When SnH4 [C2/c] is calculated with LDA, the conventional cell volume is 248.2 Å³ and the number of atoms in the cell is 20.

When ZnCN2 [R-3m] is calculated with PET-OMat-S (machine-learned potential), the conventional cell volume (hexagonal axes) is 132.3 Å³ and the number of formula units Z is 3.

We ran PBEsol on BaLaCu2Sb2 [P-3m1] and found that its conventional cell volume is 155.5 Å³ and its number of atoms in the cell is 6.

We ran MS-PBEl on Heusler MgNi2In [Fm-3m] and found that its conventional cell volume is 230.0 Å³, its number of formula units Z is 4 and its volume per atom is 14.37 Å³.

When TaNbWMo [F-43m] is calculated with PET-MAD-S 1.6 (machine-learned potential), the conventional cell volume is 269.9 Å³ and the number of formula units Z is 4.

We ran r²SCAN-L on omeiite (OsAs2) and found that its conventional cell volume (Z = 2) is 104.3 Å³.

We ran optPBE-vdW on KZrPO5 [C2/c] and found that its conventional cell volume (32 atoms) is 449.5 Å³.

We ran r2SCAN on PbCdSSe [R-3m] and found that its conventional cell volume (hexagonal axes) is 591.6 Å³ and its number of formula units Z is 6.